First-principles data

## cubic ScB₁₂(111) deposited on rhombohedral Ga₂O₃(0001)
r2SCAN+rVV10 results
remark: this method failed a lab check: work of separation
work of interfacial separation: 2.00 J m-2